HSE run on β-Si3N4 [P63/m], B on Si's site next to Si on N's site (remark: B_Si–Si_N(0) can rearrange into a lower defect; B_Si–Si_N can rearrange into a lower defect) finished: E_bind (isolated defects minus complex) for Fermi level in the middle of the gap = 1.72 eV, E_bind (isolated defects minus complex) for neutral pair from neutral constituents = 4.59 eV
r²SCAN+rVV10 run on rock-salt MgO (100)/cubic GaSb (110) interface finished: work of separation W_sep = 0.274 J m-2, shortest film–substrate distance = 3.25 angstrom, interfacial dipole = -0.278 eV
GGA-PBEsol run on monoclinic Ag2CdGeSe3Te [Cm], (010) plane strained biaxially by -0.8% finished: energy difference ΔE with respect to the unstrained lattice = 0.788 meV per atom, average of the two in-plane principal stresses (tension taken as positive) = -0.585 GPa
HSE06+SOC run on monoclinic RhSb2 [P2_1/c] finished: ni(300 K) = 7.2e+17 per cm³, ni(600 K) = 1.1e+19 per cm³, ni(900 K) = 4.2e+19 per cm³
r²SCAN run on rhombohedral F6SnYb [R-3] finished: Yb 5d electron count per atom (filled states) = 0.7, DOS-weighted average of E − EF over occupied Yb 5d states = -7.81 eV, Yb 4f electron count per atom (filled states) = 13.6, DOS-weighted average of E − EF over occupied Yb 4f states = -0.54 eV, Sn 5s electron count per atom (filled states) = 0.7, DOS-weighted average of E − EF over occupied Sn 5s states = -9.58 eV
LDA run on monoclinic Ca2IN2(010) [C2/c], 4.1 Å slab finished: work function φ = 2.43 eV
r²SCAN run on tetragonal Co3Pt [P4/mmm] finished: Pt-site μ_spin magnitude (incl. SOC) = 0.33 μ_B, net spin moment with SOC = 6.16 μB per formula unit
LDA run on trigonal Mo2S5TeW [P3m1], (0001) plane strained biaxially by +0.5% finished: cell volume per atom = 18.0 Å^3/atom
r²SCAN run on tetragonal GeRu2Ta [I4/mmm] finished: optical dielectric constant (real part, 633 nm) = 23, Im(ε) at 633 nm = 20
HSE06+D3 run on ZnB12O14(OH)10 [P21/c] finished: calculated minimum direct energy gap = 7.94 eV
PBE0 run on monoclinic ZrO2 [P21/c], La on Zr's site next to interstitial H finished: E_bind (isolated defects minus complex) for (La_Zr–H_i)^+ from La_Zr^0 + H_i^+ = 0.17 eV, E_bind (isolated defects minus complex) for (La_Zr–H_i)^0 from La_Zr^- + H_i^+ = 0.39 eV, E_bind (isolated defects minus complex) for (La_Zr–H_i)^2- from La_Zr^- + H_i^- = 0.13 eV
r²SCAN run on orthorhombic MoO2(001) [Pnma] finished: surface energy γ = 1.63 J m-2